Calculated properties

- crystal of ZnO grown under hydrogen at 10^−2 bar, anion share 0.9 and a temperature of 900 °C, with lithium doping of 10^15 per cm³: HSE (33% exact exchange) with charged-cell correction (remark: hydrogen from H2 or its compound with the anion, whichever gives it the lower chemical potential) acceptor ionization energy 0.499 eV
- GaAs grown at 500 °C (anion share 0.5) with Be at a doping level of 10^18.33 cm⁻³: HSE (33% exact exchange) with PBEsol spin-orbit shift acceptor ionization energy 0.0205 eV
- MoS$_{2}$–WS$_{2}$ alloy (50% WS$_{2}$) doped with Ti to 10^19.1 cm⁻³, grown at 900 °C, anion share 0.4 and a hydrogen partial pressure of 10^−3.5 bar, with a post-growth anneal at 425 °C: our DFT code (r2SCAN) (remark: hydrogen from H2 or its compound with the anion, whichever gives it the lower chemical potential) acceptor ionization energy 0.227 eV, log10 of the solubility limit in cm⁻³ 18.59, supersaturation in energy terms 0.207 eV
- GaN with 20% AlN, doped with 10^15.8 cm⁻³ Mg, grown at 1250 °C with anion share 0.9: our DFT code (r2SCAN) acceptor ionization energy 0.236 eV
- SnS grown at 500 °C (anion share 0.8) with Na at a doping level of 10^19.6 cm⁻³: HSE (33% exact exchange) with charged-cell correction acceptor ionization energy 0.00140 eV
- CuScO2, doped with 10^19.5 cm⁻³ Mg, grown at 250 °C with anion share 1 and copper share 0.5 and 10^−0.5 bar of hydrogen, annealed at 250 °C: HSE06 with PBEsol spin-orbit shift (remark: hydrogen from H2 or its compound with the anion, whichever gives it the lower chemical potential) acceptor ionization energy 0.256 eV
- BAs doped to 10^19.3 cm⁻³ with beryllium, grown at 750 °C in 10^−2 bar of hydrogen with the anion chemical potential a fraction 1 of the way from the anion-poor to the anion-rich limit, and subsequently annealed at 750 °C: HSE (25% exact exchange, 33% in cubic BN) acceptor ionization energy 0.0488 eV
- GaN-based alloy (AlN fraction: 30%, dopant: Mg, doping level: 10^15.5/cm³, growth temp.: 880 °C, anion share: 1): VASP (PBEsol with hybrid band edges) acceptor ionization energy 0.736 eV